Simulation summary

r2SCAN+U run on K2MnU3O11 in R-3c finished: hole effective mass in the ab plane = 3.6 m_e, effective hole mass along the crystallographic c axis = 5.0 m_e